First-principles data

compound	space group	method	result
Ni6CuAl	P4/mmm	PBEsol	unit cell volume (8 atoms) 85.99 Å³
CrB-type zirconium monosilicide	-	r2SCAN	unit cell volume (8 atoms) 140.9 Å³; volume per atom 17.62 Å³
ScHfAu4	P4/mmm, No. 123	PBEsol	unit cell volume 107.3 Å³; number of atoms in the cell 6; volume per atom 17.88 Å³
tantalum monoboride (TaB)	Fm-3m, No. 225	PBE	unit cell volume 97.20 Å³; number of atoms in the cell 8; volume per atom 12.15 Å³
lithium metasilicate (Li2SiO3)	Cmc21, No. 36	PBE0	unit cell volume (Z = 4) 235.2 Å³
Sc7In8RuF48	R-3	r2SCAN	unit cell volume (hexagonal axes, 192 atoms) 2851 Å³; volume per atom 14.85 Å³
HfGeSi2O8	Immm, No. 71	PET-OMAD-S (machine-learned potential)	unit cell volume (24 atoms) 225.8 Å³
Be2SnPbSb4	I-4, No. 82	optPBE-vdW	unit cell volume 476.2 Å³; number of formula units Z 2
CrTaTe4	P2/m, No. 10	LDA	unit cell volume (6 atoms) 149.4 Å³
Er2AlGe2	Immm, No. 71	r2SCAN	unit cell volume 206.2 Å³; number of atoms in the cell 10
Ta3Nb7	C2/m	r2SCAN	unit cell volume 360.6 Å³; number of atoms in the cell 20; volume per atom 18.03 Å³
Fr2CuCl5	P4/mmm, No. 123	HSE06	unit cell volume 283.6 Å³; number of formula units Z 1
C7H11NO4	P21, No. 4	HSE06+D3(BJ)	unit cell volume 369.0 Å³; number of atoms in the cell 46
La2Cu2Al	Immm, No. 71	r2SCAN	unit cell volume 224.8 Å³; number of formula units Z 2; volume per atom 22.48 Å³
PS2	C2/m, No. 12	MACE-MPA-0+D3(BJ) (machine-learned potential)	unit cell volume 249.1 Å³; number of formula units Z 4; volume per atom 20.76 Å³
V2OCl6	C2/m	r2SCAN+U+rVV10	unit cell volume 380.9 Å³; number of formula units Z 2
BaMgAsH	P3m1, No. 156	PET-MAD-S 1.6 (machine-learned potential)	unit cell volume 90.47 Å³; number of atoms in the cell 4
Mg2Hf4CN	P-3m1, No. 164	r2SCAN	unit cell volume 141.9 Å³; number of formula units Z 1; volume per atom 17.73 Å³
W3Si4O8S6	C2/m, No. 12	r2SCAN+rVV10	unit cell volume (84 atoms) 1332 Å³
Sm3IrIn5	P-62m	PBEsol	unit cell volume 216.5 Å³; number of formula units Z 1; volume per atom 24.06 Å³
Li3Nb6O11	P-3m1, No. 164	r2SCAN	unit cell volume (20 atoms) 232.8 Å³; volume per atom 11.64 Å³
strontium gallium tantalate (Sr2GaTaO6)	I4/m, No. 87	r2SCAN	unit cell volume 245.2 Å³; number of atoms in the cell 20; volume per atom 12.26 Å³
NaAlSi2S6	P32	r2SCAN	unit cell volume (30 atoms) 690.9 Å³
gallium antimonide (GaSb)	-	PET-MAD-S 1.6 (machine-learned potential)	unit cell volume 231.3 Å³; number of formula units Z 4